Calculated properties

WC gives MgHg₂SSe₂ (P3m1) a unit cell volume of 126.5 Å³, a number of formula units Z of 1 and a volume per atom of 21.09 Å³.

r2SCAN+rVV10 gives RaPdI4 (P21/c) a volume of the unit cell (12 atoms) of 460.8 Å³.

DFT (PBE) predicts that Ga₅AlSb₅P (Cm) has a unit-cell volume of 681.1 Å³, a number of atoms in the cell of 24 and a volume per atom of 28.38 Å³.

DFT (r2SCAN) predicts that Zn₇S₆Se (R3m) has a cell volume V (hexagonal axes) of 840.1 Å³ and a number of formula units Z of 3.